DFT-r2SCAN predicts that KNaGdNbO5 in P4/nmm has an isochoric heat capacity (50 K) of 38.7 J/(mol K), an isochoric heat capacity (100 K) of 90.9 J/(mol K), an isochoric heat capacity (200 K) of 151.2 J/(mol K), an isochoric heat capacity (298 K) of 180.9 J/(mol K), an isochoric heat capacity (600 K) of 210.6 J/(mol K) and an isochoric heat capacity (1000 K) of 219.6 J/(mol K). r2SCAN+U, quasi-harmonic to first order, at constant pressure, with the electrons' part, if any predicts that kagome-staircase manganese(II) orthovanadate (Mn3V2O8) has a heat capacity at constant pressure at 300 K by r2SCAN+U of 250 J/(mol K). DFT-r2SCAN gives orthorhombic Mn4ScSi2 in Cmmm an energy above hull of 81 meV/atom, a cohesive energy of 4.13 eV/atom, a states at Fermi level of 0.35 per eV per atom, an unenhanced Sommerfeld coefficient of 5.74 mJ/(mol K²) and a density of 5.21 g/cm³. DFT-r2SCAN gives hexagonal Sn4MnNb in P6_222 an energy above hull of 16 meV/atom, a cohesive energy of 3.84 eV/atom, a states at Fermi level of 0.49 per eV per atom, an unenhanced Sommerfeld coefficient of 6.90 mJ/(mol K²), a density of 7.84 g/cm³ and a formation energy with spin-orbit coupling of -0.056 eV/atom. PET-OMAD-S (machine-learned potential) predicts that chalcopyrite-type BeSiP2 has a lowest optical phonon at the zone centre (negative if imaginary) of 173.5 cm⁻¹, a mean linear thermal expansion coefficient at 300 K of 3.056 10⁻⁶/K, a mean Grüneisen parameter at 300 K of 0.452, a heat capacity at constant pressure at 300 K of 75.36 J/(mol K) and an entropy at 298.15 K of 68.96 J/(mol K). r2SCAN+U gives AgZnFeF6 in P-31c an isochoric heat capacity (50 K) of 51.3 J/(mol K), an isochoric heat capacity (100 K) of 104.4 J/(mol K), an isochoric heat capacity (200 K) of 168.3 J/(mol K), an isochoric heat capacity (298 K) of 194.4 J/(mol K), an isochoric heat capacity (600 K) of 216.0 J/(mol K) and an isochoric heat capacity (1000 K) of 221.4 J/(mol K). DFT-r2SCAN predicts that TmP5 in P21/m has an isochoric heat capacity (50 K) of 25.8 J/(mol K), an isochoric heat capacity (100 K) of 63.0 J/(mol K), an isochoric heat capacity (200 K) of 107.4 J/(mol K), an isochoric heat capacity (298 K) of 126.6 J/(mol K), an isochoric heat capacity (600 K) of 143.4 J/(mol K) and an isochoric heat capacity (1000 K) of 147.0 J/(mol K). DFT-r2SCAN gives rhombohedral Sr6BiAlB6O18 in R-3 a vibrational entropy (50 K) of 48 J/(mol K), a vibrational entropy (100 K) of 170 J/(mol K), a vibrational entropy (200 K) of 413 J/(mol K), a vibrational entropy (298 K) of 608 J/(mol K), a vibrational entropy (600 K) of 1040 J/(mol K) and a vibrational entropy (1000 K) of 1411 J/(mol K). DFT-r2SCAN predicts that tetragonal AuNbTi2N in P4/mmm has an energy above hull of 62 meV/atom, a cohesive energy of 5.75 eV/atom, a states at Fermi level of 0.47 per eV per atom, an unenhanced Sommerfeld coefficient of 5.50 mJ/(mol K²), a density of 9.19 g/cm³ and a formation energy with spin-orbit coupling of -0.971 eV/atom. PBEsol+DMFT predicts that PbRuO3 in P63mc has an electronic heat capacity coefficient γ of 19.905 mJ/(mol K²). PBEsol+DMFT gives the (110) surface of Ta5WRu4 in P4/mmm (4.5 Å film) an electronic heat capacity coefficient γ of 26.79 mJ/(mol K²). r2SCAN, harmonic gives HfZn in Pm-3m a ratio of the lowest phonon gap's upper edge to its lower (1 if there is no gap) by r2SCAN of 1, a zero-point energy by r2SCAN of 24.9 meV per atom and a vibrational entropy at 298 K by r2SCAN of 77.0 J/(mol K). PBEsol+DMFT predicts that a (11-20)-oriented hexagonal CuNiTa surface in P-6m2 (slab thickness = 4.1 Å) has an electronic heat capacity coefficient γ of 10.575 mJ/(mol K²). DFT-r2SCAN predicts that monoclinic AgScC2O6 in C2/c has a vibrational entropy (50 K) of 22 J/(mol K), a vibrational entropy (100 K) of 63 J/(mol K), a vibrational entropy (200 K) of 137 J/(mol K), a vibrational entropy (298 K) of 195 J/(mol K), a vibrational entropy (600 K) of 324 J/(mol K) and a vibrational entropy (1000 K) of 436 J/(mol K). DFT-r2SCAN predicts that Co3Si in I4/mcm has an energy above hull of 107 meV/atom, a cohesive energy of 4.85 eV/atom, a states at Fermi level of 0.75 per eV per atom, an unenhanced Sommerfeld coefficient of 7.04 mJ/(mol K²) and a density of 8.03 g/cm³. DFT-r2SCAN gives hexagonal barium monoselenide (BaSe) in P6_3/mmc a lowest optical phonon at the zone centre (negative if imaginary) of 74.17 cm⁻¹, a mean linear thermal expansion coefficient at 300 K of 14.67 10⁻⁶/K, a thermal expansion coefficient across the c axis at 300 K of 14.81 10⁻⁶/K, a thermal expansion coefficient along the c axis at 300 K of 14.40 10⁻⁶/K, a mean Grüneisen parameter at 300 K of 1.456 and a heat capacity at constant pressure at 300 K of 49.86 J/(mol K).